## orthorhombic CaAg2Bi2 [Cmcm, No. 63]
r2SCAN+rVV10 results
avg. Bader charge (Ca): 1.37 e
avg. Bader charge (Ag): -0.17 e
avg. Bader charge (Bi): -0.51 e